Simulation summary

MS-B86bl run on MnPd6In [P4/mmm, No. 123] finished: unit cell volume = 122.0 Å³, number of atoms in the cell = 8, volume per atom = 15.25 Å³
PBEsol run on Ag3Ga [P-6m2, No. 187] finished: unit cell volume (Z = 1) = 65.90 Å³, volume per atom = 16.48 Å³
PBE0 run on Cs2LiAlF6 [Fm-3m, No. 225] finished: unit cell volume (40 atoms) = 620.8 Å³, volume per atom = 15.52 Å³
r2SCAN run on AuIn2Sn2 [C2/c, No. 15] finished: unit cell volume (20 atoms) = 499.5 Å³, volume per atom = 24.97 Å³
GFN1-xTB (tight binding) run on 1T-platinum disulfide finished: unit cell volume (3 atoms) = 48.00 Å³, volume per atom = 16.00 Å³
HISS run on Ti6C [P-31m] finished: unit cell volume (Z = 1) = 108.4 Å³, volume per atom = 15.49 Å³
PBEsol run on ScTi2N3 [P-3m1, No. 164] finished: unit cell volume (Z = 1) = 58.86 Å³
r2SCAN run on VWAs4 [Cm, No. 8] finished: unit cell volume = 199.1 Å³, number of formula units Z = 2, volume per atom = 16.59 Å³